{"compound": "Mg2Zr3Pd3", "space_group": "P63/mcm", "method": "DFT (r2SCAN)", "interband ε2 (3 eV)": 9.7, "interband ε2 (5 eV)": 7.5}
{"compound": "monoclinic Ca3Mg7Ir4", "space_group": "C2/m, #12", "method": "DFT (r2SCAN)", "interband ε2 (0.5 eV)": 78, "interband ε2 (0.75 eV)": 51, "interband ε2 (1 eV)": 34, "interband ε2 (1.25 eV)": 31, "interband ε2 (1.5 eV)": 24, "interband ε2 (2 eV)": 19}
{"compound": "orthorhombic BaSrGe3", "space_group": "Cmcm, #63", "method": "DFT (r2SCAN)", "interband ε2 (3 eV)": 12, "interband ε2 (5 eV)": 6.1}
{"compound": "antiperovskite Ti3InN", "method": "DFT (r2SCAN)", "interband ε2 (3 eV)": 15, "interband ε2 (5 eV)": 7.8}
{"compound": "monoclinic HgZnF5", "space_group": "C2/c, #15", "method": "DFT (r2SCAN)", "interband ε2 (0.5 eV)": 9.8, "interband ε2 (0.75 eV)": 4.3, "interband ε2 (1 eV)": 2.7, "interband ε2 (1.25 eV)": 2.5, "interband ε2 (1.5 eV)": 2.1, "interband ε2 (2 eV)": 1.6}
{"compound": "trigonal Ru3P2", "space_group": "P-3m1, #164", "method": "DFT (r2SCAN)", "interband ε2 (0.5 eV)": 62, "interband ε2 (0.75 eV)": 30, "interband ε2 (1 eV)": 17, "interband ε2 (1.25 eV)": 12, "interband ε2 (1.5 eV)": 9.5, "interband ε2 (2 eV)": 16}
{"compound": "orthorhombic YMgPt2Ga4", "space_group": "Amm2, #38", "method": "DFT (r2SCAN)", "interband ε2 (3 eV)": 13, "interband ε2 (5 eV)": 7.6}
{"compound": "tetragonal YSi3", "space_group": "I4/mmm, #139", "method": "DFT (r2SCAN)", "interband ε2 (0.5 eV)": 89, "interband ε2 (0.75 eV)": 68, "interband ε2 (1 eV)": 65, "interband ε2 (1.25 eV)": 37, "interband ε2 (1.5 eV)": 33, "interband ε2 (2 eV)": 32}
{"compound": "SrCa5Mg6", "space_group": "Cmmm", "method": "DFT (r2SCAN)", "interband ε2 (3 eV)": 5.0, "interband ε2 (5 eV)": 1.9}
{"compound": "tetragonal MoCrCo2", "space_group": "P4/mmm, #123", "method": "DFT (r2SCAN)", "interband ε2 (0.5 eV)": 52, "interband ε2 (0.75 eV)": 35, "interband ε2 (1 eV)": 39, "interband ε2 (1.25 eV)": 43, "interband ε2 (1.5 eV)": 48, "interband ε2 (2 eV)": 37}
{"compound": "orthorhombic La2SnAs", "space_group": "Cmcm, #63", "method": "r2SCAN+rVV10", "interband ε2 (3 eV)": 12, "interband ε2 (5 eV)": 7.7}
{"compound": "tetragonal Ti2MnNiRh2Al2", "space_group": "P-4m2, #115", "method": "DFT (r2SCAN)", "interband ε2 (3 eV)": 23, "interband ε2 (5 eV)": 9.5}
{"compound": "tetragonal Mg2AgAu", "space_group": "P4/mmm, #123", "method": "DFT (r2SCAN)", "interband ε2 (3 eV)": 3.7, "interband ε2 (5 eV)": 3.6}
{"compound": "tetragonal Ca2Ag3Al5", "space_group": "P-4m2, #115", "method": "DFT (r2SCAN)", "interband ε2 (3 eV)": 10, "interband ε2 (5 eV)": 3.6}
{"compound": "CuZn4Al", "space_group": "Fmmm", "method": "DFT (r2SCAN)", "interband ε2 (0.5 eV)": 87, "interband ε2 (0.75 eV)": 72, "interband ε2 (1 eV)": 55, "interband ε2 (1.25 eV)": 46, "interband ε2 (1.5 eV)": 38, "interband ε2 (2 eV)": 35}
{"compound": "monoclinic SrPd9Ge3", "space_group": "C2/m, #12", "method": "DFT (r2SCAN)", "interband ε2 (0.5 eV)": 79, "interband ε2 (0.75 eV)": 49, "interband ε2 (1 eV)": 39, "interband ε2 (1.25 eV)": 34, "interband ε2 (1.5 eV)": 26, "interband ε2 (2 eV)": 19}